First-principles data

- CeYAg$_4$In$_2$ (P4/mmm, No. 123): r2SCAN (remark: doubtful; another spin order may be lower) net magnetic moment 0.93 μB/formula unit
- YBiTe$_3$ (P2$_1$/m, No. 11): r2SCAN+rVV10 magnetic moment per formula unit 0.00 μB
- Co$_6$PdNi (Pmm2, No. 25): SCAN (remark: another spin order may be lower) net magnetic moment 11.94 μB per formula unit
- MnVAsBi (P3m1, No. 156): r2SCAN (remark: another spin order may be lower) total magnetic moment 4.62 μB per formula unit
- K2VCl3F (Immm): PBEsol (remark: not the ground state) magnetic moment 3.00 μB/formula unit
- AuCrS2 (R-3m): r2SCAN net magnetic moment per formula unit 0.00 μB
- RhMn$_3$Se$_8$ (P$\bar{3}$m1, No. 164): PBEsol (remark: another spin order may be lower) magnetic moment 8.44 μB/formula unit
- Ga$_5$AsTe$_4$ (R3m, No. 160): HSE06+D3 total spin moment 0.00 μB per formula unit
- Li$_{15}$Sr$_2$Ga$_2$ (R$\bar{3}$m, No. 166): PBEsol net magnetic moment 0.00 μB per formula unit
- Co$_{12}$Ni$_{17}$ (I$\bar{4}$3m, No. 217): r2SCAN magnetic moment 34.21 μB per formula unit
- Ta$_2$RuRhCo$_2$Al$_2$ (P$\bar{4}$m2, No. 115): SCAN+rVV10 (remark: another spin order may be lower) total spin moment 3.00 μB per formula unit
- Ba$_2$IrNiO$_6$ (Fm$\bar{3}$m, No. 225): PBEsol (remark: doubtful; other calculations of this phase find no net moment) total spin moment 4.89 μB/formula unit
- Mn$_3$FeS$_4$ (P$\bar{3}$m1, No. 164): r2SCAN total spin moment 1.00 μB/formula unit
- CoCu$_2$Ga$_6$ (Immm, No. 71): r2SCAN total magnetic moment 0.00 μB/formula unit
- TlCdCrF$_6$ (P312, No. 149): PBEsol (remark: another spin order may be lower) total magnetic moment per formula unit 3.00 μB
- Co2FeCd (Fm-3m): r2SCAN (remark: another spin order may be lower) magnetic moment 6.06 μB per formula unit
- Rb$_3$AuSn$_2$O$_3$ (P$\bar{3}$m1, No. 164): vdW-DF3-opt2 net magnetic moment 0.00 μB per formula unit
- stannite-type CZGeS: HSE06 total spin moment 0.00 μB/formula unit
- CrInSe$_3$ (Cmc2$_1$, No. 36): rev-vdW-DF2 (remark: other calculations of this phase find no net moment) magnetic moment 3.0 μB per formula unit
- TiZn$_2$ (P6$_3$/mmc, No. 194): PBE (remark: doubtful) net magnetic moment 1.24 μB/formula unit
- PuS (plutonium monosulphide) (Fm$\bar{3}$m, No. 225): r2SCAN total spin moment 5.78 μB/formula unit
- PbO (plumbous oxide) (P4/nmm, No. 129): HSE06 magnetic moment 0.00 μB per formula unit
- CsZnFeF$_6$ (Imma, No. 74): r2SCAN total spin moment 0.00 μB per formula unit
- K3Nb3O6(BO3)2 (P-62m): r2SCAN magnetic moment 0.00 μB/formula unit